## Ga2S3 [Pbcn]
PBEsol results
unit-cell volume: 348.9 Å³
number of formula units Z: 4
volume per atom: 17.44 Å³

## ZrTi2CoSi4 [Pmm2]
PET-OMat-S (machine-learned potential) results
unit-cell volume (8 atoms): 120.5 Å³

## α-ditungsten carbide [P-3m1, trigonal]
MACE-MPA-0 (machine-learned potential) results
unit-cell volume (Z = 1): 37.89 Å³
volume per atom: 12.63 Å³

## BaCoO2H [P4/mmm, tetragonal]
AM05 results
unit-cell volume: 57.44 Å³
number of atoms in the cell: 5

## Sn2PtS6 [C2/m, monoclinic]
PET-OMat-S+D3(BJ) (machine-learned potential) results
unit-cell volume: 372.9 Å³
number of formula units Z: 2

## Nb3Al5As [C2, monoclinic]
r2SCAN+SOC results
unit-cell volume (Z = 2): 295.5 Å³

## B2 AlCo [Pm-3m]
PBE results
unit-cell volume: 23.19 Å³
number of formula units Z: 1

## rock-salt neodymium monosulfide
r2SCAN results
unit-cell volume: 190.5 Å³
number of formula units Z: 4

## ScCuIn [P63/mmc, hexagonal]
r2SCAN results
unit-cell volume: 112.2 Å³
number of formula units Z: 2
volume per atom: 18.70 Å³

## Fr2Tl2I3Br [Pm]
HSE06 results
unit-cell volume: 410.1 Å³
number of formula units Z: 1

## Ag2GaAl2 [P-3m1, trigonal]
optB88-vdW results
unit-cell volume: 97.10 Å³
number of atoms in the cell: 5

## CaCuGa6 [P4/mmm, tetragonal]
r2SCAN results
unit-cell volume (8 atoms): 146.1 Å³

## Ag2ZnSnS3Se [Cm, monoclinic]
LDA results
unit-cell volume (16 atoms): 358.0 Å³

## Hg(IO3)2 (mercuric iodate) [P21/c, monoclinic]
r2SCAN+D4 results
unit-cell volume: 264.4 Å³
number of formula units Z: 2

## pyrite-type osmium diselenide
r2SCANh results
unit-cell volume (Z = 4): 211.1 Å³

## Pt8Ag [I4/mmm]
r2SCAN+D3(BJ)-ATM+SOC results
unit-cell volume (18 atoms): 276.4 Å³